{"formula": "triclinic Na2Ni(C5O5)2·6H2O", "sg": "P-1, triclinic", "xc": "hybrid DFT (HSE06)", "largest unsigned sphere-projected magnetic moment among nickel sites [μB]": 1.72}
{"formula": "monoclinic LiAcNpO5", "sg": "C2/c, monoclinic", "xc": "r2SCAN+U", "ΔHf [eV per atom]": -3.14}